Calculated properties

* ordered Mg0.25Cd0.25Zn0.5S (Cm): r2SCAN meta-GGA unit cell volume (16 atoms) 346.9 Å³
* Cd3Se2S (Cmc21): r2SCAN meta-GGA conventional cell volume 663.6 Å³, number of formula units Z 4
* ordered W0.8Mo0.2 (R-3m): EAM (force field) volume of the unit cell (hexagonal axes, 15 atoms) 238.3 Å³
* LuGaAl2O6 (R3): MACE-MPA-0 (machine-learned potential) cell volume V (hexagonal axes) 304.3 Å³, number of atoms in the cell 30
* AgCu3Al4 (Cmmm): MACE-MPA-0 (machine-learned potential) conventional cell volume (16 atoms) 228.2 Å³
* cubic perovskite CsPbF3: PET-MAD-S 1.6 (machine-learned potential) conventional cell volume 112.7 Å³, number of atoms in the cell 5
* SnPbS2 (P4/mmm): PW91 unit cell volume (Z = 1) 103.7 Å³
* In4N2PAs (I-4): HSE06 hybrid DFT cell volume V 325.8 Å³, number of formula units Z 2